DFT results

| crystal | symmetry | theory | calculated hydrostatic deformation potential of the lowest direct gap (dE/d ln V) [eV] | hydrostatic bulk modulus [GPa] |
|---|---|---|---|---|
| B2 Na2 O10 Te1 Y2 | P21/c, #14 | DFT-r2SCAN | -3.32 | 105 |